Simulation summary

r2SCAN+rVV10 run on In2AlN3 in #36 finished: lightest principal electron mass = 0.16 m0, largest principal value of the conduction-band effective mass tensor = 0.17 m0, energy of the next band above the CBM at the same k-point, relative to the CBM = 2.74 eV, closest approach in energy of the next band to the lowest conduction band in the vicinity of the CBM = 2.65 eV, energy of the lowest opposite-spin conduction state above the conduction band minimum = 0.00 eV, effective hole mass mh* along the direction of smallest mass = 1.55 m0